At the r2SCAN level, tetragonal Ti₃MoRh₂ (P4/mmm, No. 123) shows a volume of the conventional unit cell (Z = 1) of 90.22 Å³ and a volume per atom of 15.04 Å³.

According to r2SCAN, tetragonal NbW₄Mo₅ (P4/mmm, No. 123) has a volume of the conventional unit cell of 159.5 Å³ and a number of atoms in the cell of 10.

According to MACE-MPA-0 (machine-learned potential), Hf4CrN5 (I4/m) has a volume of the conventional unit cell of 223.8 Å³ and a number of formula units Z of 2.

According to MACE-MPA-0 (machine-learned potential), orthorhombic Cd₃ZnS₄ (Pmm2, No. 25) has a volume of the conventional unit cell of 196.9 Å³ and a number of formula units Z of 1.

According to PBE, orthorhombic Ag₂SiO₃ (silver metasilicate) (Cmcm, No. 63) has a volume of the conventional unit cell (24 atoms) of 354.3 Å³.

According to r2SCAN, cubic MgSnF₆ (magnesium hexafluorostannate) (Fm3̄m, No. 225) has a volume of the conventional unit cell of 487.3 Å³ and a number of atoms in the cell of 32.

According to PW91, wurtzite indium(III) nitride (P6₃mc, No. 186) has a volume of the conventional unit cell (Z = 2) of 63.77 Å³.

At the PBEsol level, tetragonal MnIn₂ (P4/mmm, No. 123) shows a volume of the conventional unit cell of 61.09 Å³, a number of formula units Z of 1 and a volume per atom of 20.36 Å³.

According to MACE-MPA-0 (machine-learned potential), hexagonal BaGa₄O₇ (P6₃/m, No. 176) has a volume of the conventional unit cell of 319.7 Å³ and a number of formula units Z of 2.

According to PBEsol, tetragonal WS₂ (tungsten disulphide) (I4̄2d, No. 122) has a volume of the conventional unit cell (12 atoms) of 253.3 Å³.

At the PBEsol level, hexagonal Sc₄InN₃ (P6₃/mmc, No. 194) shows a volume of the conventional unit cell (16 atoms) of 222.1 Å³.

At the r2SCAN level, NaLaSe2 (I41/amd) shows a volume of the conventional unit cell (Z = 4) of 456.3 Å³.